{"compound": "NiBTe3", "space_group": "I4/mmm", "method": "r2SCAN+rVV10", "unit-cell volume [Å³]": 480.6, "number of formula units Z": 4}